{"formula": "cubic As3 La4", "sg": "I-43d, no. 220", "case": "(332) slab", "xc": "DFT-r2SCAN", "surface energy σ [J m-2]": 0.95}
{"formula": "cubic Cd3 Se4 Zn1", "sg": "P-43m, no. 215", "case": "(100) slab", "xc": "DFT-r2SCAN", "surface energy σ [J m-2]": 0.50}